At the r2SCAN meta-GGA level, monoclinic Co₆H (C2/m) shows a total DOS at the Fermi energy of 0.62 per eV per atom.
At the r2SCAN meta-GGA level, cubic PdSbTi₆ (Fm3̄m) shows a total DOS at the Fermi energy of 0.873 per eV per atom.